r²SCAN gives Rb2PbO3 in #36 a phonon cut-off frequency ν_max of 615 cm⁻¹, an ω_LO,max at Γ of 615 cm⁻¹, a phonon band center of 212 cm⁻¹, a Debye temperature Θ_D based on the mean phonon frequency ⟨ω⟩ of 407 K, a largest gap in the phonon spectrum of 58 cm⁻¹ and a phonon zero-point energy E_ZP of 39.5 meV/atom.
r2SCAN+rVV10 gives K2NaInCl6 in #14 a phonon cut-off frequency ν_max of 303 cm⁻¹, an ω_LO,max at Γ of 303 cm⁻¹, a phonon band center of 142 cm⁻¹, a Debye temperature Θ_D based on the mean phonon frequency ⟨ω⟩ of 272 K, a largest gap in the phonon spectrum of 11 cm⁻¹ and a phonon zero-point energy E_ZP of 26.3 meV/atom.
r2SCAN+rVV10 predicts that AgCu2AsTe4 in #121 (remark: may be too low, without LO-TO splitting) has a phonon cut-off frequency ν_max of 206 cm⁻¹.
r2SCAN+rVV10 predicts that CaSn2Te3 in #71 has a phonon cut-off frequency ν_max of 189 cm⁻¹, an ω_LO,max at Γ of 189 cm⁻¹, a phonon band center of 92 cm⁻¹, a Debye temperature Θ_D based on the mean phonon frequency ⟨ω⟩ of 176 K, a largest gap in the phonon spectrum of 19 cm⁻¹ and a phonon zero-point energy E_ZP of 17.1 meV/atom.